formula	symmetry	theory	remark	result
wurtzite MnSe(0001) surface	-	r²SCAN	may be polar	surface energy 0.72 J/m2
Dy3GaS6	Cmc21	r²SCAN	-	hole mass (along a) 0.39 m_e; hole mass (along c) 0.85 m_e; hole mass (along b) 24 m_e